Simulation summary

According to HSE03, Zr4Co2NiZn (space group #166) has a volume of the unit cell (hexagonal axes) of 396.0 Å³, a number of formula units Z of 3 and a volume per atom of 16.50 Å³.